Computed values

## Sc2SiGeSe6 [R3], -3% biaxial strain in the (0001) plane
r²SCAN+D3(BJ) results
mean atomic volume: 23.5 A^3/atom

## orthorhombic AuSnSb2 [Cmmm], under 2 GPa pressure
r2SCAN meta-GGA results
lowest ω_opt(Γ) (< 0 if imaginary): 64.33 1/cm

## monoclinic K2BiSbO4 [C2]
DFT-LDA results
E_f: -1.54 eV/atom

## hexagonal ordered Mo0.25W0.75Se2 [P-6m2]
HISS results
calculated minimum direct band gap: 1.962 eV